Simulation summary

Calculations on indium(III) bromide (space group C2/m) with optB88-vdW yield a unit cell volume of 489.7 Å³ and a number of atoms in the cell of 16.
With MACE-MPA-0 (machine-learned potential), we obtain for Ru₅Pt₂Si₂Ge₂ (space group P3m1) a conventional cell volume (11 atoms) of 163.8 Å³.
Calculations on calcium nitride chloride (space group R3̄m) with r²SCAN yield a unit cell volume (hexagonal axes) of 227.2 Å³, a number of atoms in the cell of 12 and a volume per atom of 18.93 Å³.
With r²SCAN, we obtain for CaPuN₂ (space group R3̄m) a cell volume V (hexagonal axes, 12 atoms) of 181.4 Å³.